{"formula": "Ru2NbAl", "sg": "Fm-3m", "xc": "PBEsol, quasi-harmonic to first order, at constant pressure", "PBEsol specific heat at constant pressure at room temperature [J/(mol K)]": 91.6}
{"formula": "ThCuPO", "sg": "P4/nmm", "xc": "PBEsol, quasi-harmonic to first order, at constant pressure", "PBEsol specific heat at constant pressure at room temperature [J/(mol K)]": 90.0}